{"compound": "I4mm Pb2ZrTiO6(110) [perovskite (100)] on Pm-3m SrTiO3(110)", "method": "r2SCAN+rVV10 with HSE06 band edges", "band offset VBM(Pb2ZrTiO6) − VBM(SrTiO3) [eV]": 1.07}
{"compound": "Te(10-10)/TiO2(110) [P4_2/mnm], coincidence cell 2", "method": "r2SCAN+rVV10 with HSE06 band edges", "band offset VBM(Te) − VBM(TiO2) [eV]": 2.85, "band offset CBM(Te) − CBM(TiO2) [eV]": -0.111}
{"compound": "Cmc21 Cs2Se3(010) on Fm-3m MgS(100)", "method": "r2SCAN+rVV10 with HSE06 band edges", "band offset VBM(Cs2Se3) − VBM(MgS) [eV]": 0.538, "band offset CBM(Cs2Se3) − CBM(MgS) [eV]": -1.66}
{"compound": "InSb(110)/HfSiO4(101)", "method": "r2SCAN+rVV10 with HSE06 band edges", "band offset VBM(InSb) − VBM(HfSiO4) [eV]": 3.23, "band offset CBM(InSb) − CBM(HfSiO4) [eV]": -3.97}
{"compound": "ZnWO4(010)/CuGaSe2(101)", "method": "r2SCAN+rVV10 with HSE06 band edges", "band offset VBM(ZnWO4) − VBM(CuGaSe2) [eV]": -2.50, "band offset CBM(ZnWO4) − CBM(CuGaSe2) [eV]": 0.488}
{"compound": "Cmc21 BaZnF4(010) on Fddd Ag2SO4(011)", "method": "r2SCAN+rVV10 with HSE06 band edges", "band offset VBM(BaZnF4) − VBM(Ag2SO4) [eV]": -2.64, "band offset CBM(BaZnF4) − CBM(Ag2SO4) [eV]": 1.36}
{"compound": "tetragonal ZrO2(101)/SiB3(110)", "method": "r2SCAN+rVV10 with HSE06 band edges", "band offset VBM(ZrO2) − VBM(SiB3) [eV]": -3.32, "band offset CBM(ZrO2) − CBM(SiB3) [eV]": 0.18}
{"compound": "Imma Zn2SnO4(101) [spinel (111)] on P63/mmc MoS2(0001)", "method": "r2SCAN+rVV10 with HSE06 band edges", "band offset VBM(Zn2SnO4) − VBM(MoS2) [eV]": -0.168, "band offset CBM(Zn2SnO4) − CBM(MoS2) [eV]": 1.20}
{"compound": "GdGaO3(001)/Ba3V2O8(01-12)", "method": "r2SCAN+rVV10 with HSE06 band edges", "remark": "4f levels left out", "band offset VBM(GdGaO3) − VBM(Ba3V2O8) [eV]": 0.71, "band offset CBM(GdGaO3) − CBM(Ba3V2O8) [eV]": 1.19}
{"compound": "FeBO3(0001)/hexagonal BN(0001)", "method": "r2SCAN+rVV10 with HSE06 band edges", "band offset VBM(FeBO3) − VBM(BN) [eV]": -2.10, "band offset CBM(FeBO3) − CBM(BN) [eV]": -3.88}
{"compound": "I-42d ZnSnP2(101) on I-42d AgInS2(101), fit 2", "method": "HSE06 hybrid DFT", "remark": "this method missed its lab check", "band offset VBM(ZnSnP2) − VBM(AgInS2) [eV]": 0.57, "band offset CBM(ZnSnP2) − CBM(AgInS2) [eV]": 0.84}
{"compound": "Cm ScAl3N4(010) [wurtzite (11-20)] on P-3m1 MgBr2(0001)", "method": "r2SCAN+rVV10 with HSE06 band edges", "band offset VBM(ScAl3N4) − VBM(MgBr2) [eV]": 2.04, "band offset CBM(ScAl3N4) − CBM(MgBr2) [eV]": 1.62}